[SevenNet-l3i5 (machine-learned potential)] trigonal PtIrCo (space group No. 156) (remark: not the ground state): unit-cell volume = 42.00 Å³, number of atoms in the cell = 3
[LDA] tetragonal Ag₂ZnGeS₄ (space group No. 82): unit-cell volume (16 atoms) = 322.3 Å³
[PBEsol] tetragonal Mg₃GeSe₄ (space group No. 121): unit-cell volume = 437.2 Å³, number of atoms in the cell = 16
[PBEsol] tetragonal PdZn₃ (space group No. 139): unit-cell volume (8 atoms) = 109.4 Å³
[rev-vdW-DF2] orthorhombic KV₄O₁₀ (space group No. 63): unit-cell volume (Z = 4) = 796.2 Å³, volume per atom = 13.27 Å³
[PBE] orthorhombic ZrPtSi (space group No. 62): unit-cell volume = 198.6 Å³, number of formula units Z = 4
[LDA] tetragonal Hf₂MoPd (space group No. 123): unit-cell volume = 68.57 Å³, number of atoms in the cell = 4
[r2SCAN] tetragonal LaLuSc₂O₆ (space group No. 121): unit-cell volume (20 atoms) = 252.2 Å³, volume per atom = 12.61 Å³
[r2SCAN+rVV10] trigonal Cd₂SeTe (space group No. 156): unit-cell volume = 125.7 Å³, number of formula units Z = 1
[MACE-MPA-0 (machine-learned potential)] tetragonal HfGaSe (space group No. 129): unit-cell volume = 114.3 Å³, number of atoms in the cell = 6
[LDA] monoclinic Al₂STeSe (space group No. 9): unit-cell volume = 500.1 Å³, number of atoms in the cell = 20
[HSE06] tetragonal Mg₄ZnGa (space group No. 123): unit-cell volume = 121.0 Å³, number of formula units Z = 1
[PBE] rhombohedral In₂GaAl₂Sb₅ (space group No. 160): unit-cell volume (hexagonal axes) = 979.0 Å³, number of formula units Z = 3
[PBEsol] orthorhombic VAu₅ (space group No. 38): unit-cell volume (Z = 2) = 197.8 Å³
[HSE06] monoclinic Cu₁₆Fe₆O₁₇ (space group No. 5): unit-cell volume = 1140 Å³, number of formula units Z = 2
[HSE06] monoclinic CdGa₄P₄S (space group No. 8): unit-cell volume = 423.9 Å³, number of atoms in the cell = 20
[PBEsol] tetragonal Mg₃SnS₂Te₂ (space group No. 123): unit-cell volume (Z = 1) = 189.3 Å³
[r2SCAN] rhombohedral MgPd₄O₈ (space group No. 166): unit-cell volume (hexagonal axes, 39 atoms) = 484.1 Å³
[PBEsol] RbCaIrH6 (space group F-43m): unit-cell volume (36 atoms) = 450.6 Å³, volume per atom = 12.52 Å³
[PBEsol] chalcopyrite CuInS₂: unit-cell volume (16 atoms) = 332.5 Å³
[PBEsol] hexagonal Ba₅Mg (space group No. 189): unit-cell volume (6 atoms) = 294.6 Å³
[PET-OMAD-S (machine-learned potential)] trigonal SnGe₃Sb₄ (space group No. 164): unit-cell volume = 199.2 Å³, number of formula units Z = 1
[r2SCAN] rhombohedral Pb₄PtS₂Se₃ (space group No. 160): unit-cell volume (hexagonal axes, 30 atoms) = 768.1 Å³
[PET-OMAD-S (machine-learned potential)] HfZrO4 (space group I41/a): unit-cell volume (24 atoms) = 263.5 Å³, volume per atom = 10.98 Å³